Simulation summary

We ran r2SCAN on tetragonal Hf$_{4}$ZrMnSb$_{2}$ in I4/mcm and found that its incompressibility is 118 GPa.
When Sc4MgHf2 in R-3m is calculated with r2SCAN, the incompressibility is 65 GPa.
When tetragonal WRu$_{3}$CoSi$_{5}$ in P4mm is calculated with PBEsol, the incompressibility is 258 GPa.
We ran PET-OMat-S (machine-learned potential) on trigonal ScCu$_{2}$YO$_{4}$ in P$\bar{3}$m1 and found that its incompressibility is 124 GPa.
When tetragonal Ta$_{6}$MoIr in I4/mmm is calculated with r2SCAN, the incompressibility is 237 GPa.
We ran PBEsol on orthorhombic Mg$_{2}$LaScMn$_{4}$Al$_{2}$ in C222 and found that its incompressibility is 83 GPa.
We ran r2SCAN on orthorhombic BaCaZnF$_{6}$ in Imma and found that its incompressibility is 75 GPa.
When Fe5SiB2 in I4/mcm is calculated with r2SCAN, the incompressibility is 205 GPa.